Simulation summary

Ag3 Ir1 La4 in P4/mmm / r2SCAN / interband part of Im ε(ω) at a photon energy of 0.5 eV: 87 / interband part of Im ε(ω) at a photon energy of 0.75 eV: 43 / interband part of Im ε(ω) at a photon energy of 1 eV: 22 / interband part of Im ε(ω) at a photon energy of 1.25 eV: 15 / interband part of Im ε(ω) at a photon energy of 1.5 eV: 12 / interband part of Im ε(ω) at a photon energy of 2 eV: 12
Au3 Fe4 Pt2 in Imm2 / PBEsol / density of states within about 0.2 eV of the Fermi energy: 0.847 states/eV per atom / spin polarization near E_F: -61.91 % / maximum spin magnetic moment on a single atom: 2.836 μ_B
Cd1 Mg3 Se6 Zn2 in P1 / HSE06 (remark: doubtful: it includes the strain energy of another functional's geometry) / mixing energy relative to Mg₂ZnSe₃ and Cd₂ZnSe₃ in the Cc structure: 0.052 meV/atom
tetragonal NbTe₄(100)/rhombohedral Sr₂NBr(0001) / r2SCAN+rVV10 / minimum atom–atom distance between film and substrate: 3.40 Å / interfacial dipole energy: 0.23 eV
CsErZnTe3 in Cmcm / HSEsol / ε_inf: 5.97 / frequency of the lowest Γ-point optical mode: 26 cm⁻¹ / highest optical phonon frequency for q → 0 including the nonanalytic term: 201 cm⁻¹
Pt2 Si4 Sr3 in C2/m / r2SCAN (remark: metallic, and in good metals electrons carry most of the heat) / bulk modulus divided by modulus of rigidity: 1.77 / longitudinal wave speed c_L: 4.75 km/s / v_t: 2.70 km/s / average elastic wave velocity v_m: 3.00 km/s / characteristic Debye temperature Θ: 313 K / lower limit of lattice thermal conductivity: 0.69 W/m·K
In1 P3 Sr3 in Pnma / r2SCAN+rVV10 / heat of formation: -1.17 eV atom⁻¹
Au1 Cu1 Ga1 in Ama2 / r2SCAN / reflectivity for light of wavelength 450 nm: 60 % / reflectivity for light of wavelength 550 nm: 62 % / reflectivity for light of wavelength 633 nm: 70 % / reflectivity for light of wavelength 650 nm: 71 %
PdGeS3 in C2/m, at 300 K / r2SCAN+rVV10 / intragrain lattice thermal conductivity along a for a grain size of 100 nm: 0.90 W/m·K / b-axis κ_ph within one 100 nm crystallite: 26 W/m·K / phonon thermal conductivity in the c direction inside one 100 nm grain: 1.2 W/m·K
C₂₂H₂₄CuN₄O₄(010) slab in P1̄, terminated by H (out of C₂H), with CH₂, 2 C (out of C₂H) and H beneath / r2SCAN+rVV10 / surface relaxation Δz of the outer H atoms (relative to the slab center, outward positive): 0.01 Å
SrSO4 in P6422, at 600 K / r2SCAN / lattice thermal conductivity along the a axis: 1.2 W/m·K / κ_ph ∥ b: 1.2 W/m·K
Ni2 O6 Sc1 Ta1 in R3, at 600 kelvin / r2SCAN+U / lattice thermal conductivity along the a axis: 4.5 W/m·K / κ_ph ∥ b: 4.5 W/m·K / κ_lat (c axis): 4.4 W/m·K
Cl3 Ir1 Sr4 in P2/c / r2SCAN+rVV10 / calculated E_gap with SO coupling: 0.00 eV
Li2IrSi3 in P63/mmc, (0001) surface, ending in half a plane of Si over Li / r2SCAN / electron work function: 4.73 eV
Cu2Au3Sb in Cmmm / PBEsol / crystal density: 14.16 g/cc / nearest-neighbor distance averaged over all atoms: 2.737 Å / a: 4.132 Å / b-axis length: 12.28 Å / cell length c: 3.880 Å / average distance from the Sb site to its 12 nearest neighbors: 2.899 Å
Li1 Si2 Th2 in P4/mbm / r2SCAN / electron occupation of the 6d subshell per thorium atom: 3.0 / barycentre of the filled part of the Th 6d band referenced to the Fermi energy: -2.20 eV / electron occupation of the 5f subshell per thorium atom: 0.4 / barycentre of the filled part of the Th 5f band referenced to the Fermi energy: -1.68 eV / electron occupation of the 3p subshell per silicon atom: 2.9 / barycentre of the filled part of the Si 3p band referenced to the Fermi energy: -2.56 eV
Ti2InN in R3m, -4.5% biaxial strain in the (11-20) plane, other dimensions held / HLE17 / density of states within about 0.2 eV of the Fermi energy: 0.596 states/eV per atom / ⟨v_F⟩: 2.416 10⁵ m/s
Li2MgAl4Te8 in C2 / r2SCAN+rVV10 / bulk elastic modulus: 31 GPa
In2 N1 Sn1 in P6₃/mmc / PBEsol / density of states within about 0.2 eV of the Fermi energy: 0.460 states/eV per atom
Ag2 Pd1 Sc3 in P4/mmm / r2SCAN / Fermi-level density of states: 0.69 per eV per atom
Au1 Rh1 Sr4 in P4/mmm / r2SCAN / Fermi-level density of states: 0.21 per eV per atom
Mo1 S1 Se3 Ta1 in P3m1 / HSE06+D3(BJ) / density of states within about 0.2 eV of the Fermi energy: 0.340 states/eV per atom
BiCuO3 in Fd-3m / r2SCAN+U / crystal density: 8.54 g/cc / E_hull (compound itself excluded from the hull): 427 meV/atom / density of states at the Fermi level: 0.30 per eV per atom
Pm-3m Ca3PN(110) on P4mm BaTiO3(100), fit 2 / r2SCAN+rVV10 / W_sep: 2.86 J/m² / minimum atom–atom distance between film and substrate: 1.78 Å / interfacial dipole energy: -2.33 eV